DFT results

barium aluminum oxide BaAl2O4 [I4_1/a] / r2SCAN+D3(BJ)-ATM / min. optical phonon freq. at Γ (imag. as negative): -100.8 cm^-1 / direction-averaged optical dielectric constant: 3.543 / mean long-wavelength refractive index: 1.882 / Δn (n_e − n_o): -0.031 [experiment: BaAl2O4 (P63): refractive index = 1.683 (at 589 nm)]